r2SCAN, with a core hole gives the Nd-Ni-In compound NdNi4In in F-43m, #216 (element: Ni) an average Ni 2p3/2 binding energy (core-hole method) of 852.13 eV and a site-to-site spread in Ni 2p3/2 binding energy (max − min) of 0.00 eV.
r2SCAN, with a core hole gives ScNi$_{4}$Tl in F-43m, No. 216 (element: Ni) an average Ni 2p3/2 binding energy (core-hole method) of 852.26 eV and a site-to-site spread in Ni 2p3/2 binding energy (max − min) of 0.00 eV.